Q: What does GGA-PBEsol give for zirconium tin carbide (Zr₆Sn₂C) in Fm3̄m?
A: The V/N is 19.9 Å^3/atom.

Q: What does r²SCAN give for Mn₂Au intermetallic in I4/mmm?
A: The Mn-site Vzz is -1.51 ×10²¹ V/m², the η of the EFG at Mn is 0.00, the modulus of the manganese nuclear quadrupole coupling e²Qq/h is 12.0 MHz and the max. NQR freq. (Mn) is 3.61 MHz.

Task: estimate the r2SCAN+U result for Li₃Mn₂(CO₃)₃F in Cc.
Answer: magnetization M 0.00 μ_B/atom

Task: estimate the r2SCAN+rVV10 and r2SCAN result for Cu₂As₄S₃Cl₂ in P2₁/m.
Answer: band center of the strongest IR absorption 169 1/cm, intensity of the strongest infrared line 239 km/mol, sum of infrared (IR) band intensities 967 km/mol and wavenumber of the highest-lying longitudinal polar phonon 377 1/cm

Task: estimate the HSE06 result for a defect pair of a vacant O site and H at an interstitial site in alpha-alumina (remark: the atom fills the vacancy).
Answer: pair binding energy for Va_O⁰ + Hᵢ⁺¹ -> (Va_O–Hᵢ)⁺¹ (energy released on pairing) 3.43 eV

Task: estimate the r²SCAN result for hafnium iron hydride (HfFeH₃) in Cmcm.
Answer: electron effective mass mn* (density of states) 3.1 m_e, Nc at 300 K 1.4e+20 cm^-3, energy distance to the next-lowest conduction band with the same spin orientation 0.00 eV, effective mass (holes) 4.6 m_e, mdh* 6.5 m_e and effective density of states in the valence band at 300 K 4.1e+20 cm^-3

Q: What does r²SCAN give for ordered Rb₁.₅Na₀.₅BeF₄ in P3̄m1 (remark: has imaginary modes)?
A: The frequency of the most unstable phonon mode is -22 1/cm, the maximum phonon wavenumber is 952 1/cm and the highest longitudinal-optic mode frequency at the Brillouin zone centre is 952 1/cm.

Q: What does r²SCAN give for Bi₆Ti₃TeO₁₈ in P1?
A: The convex hull distance ΔE_hull is 0.0 meV per atom, the E_coh per atom is 4.86 eV/atom, the calculated density is 8.20 g/cm^3 and the heat of formation with spin-orbit effects included is -1.860 eV/atom.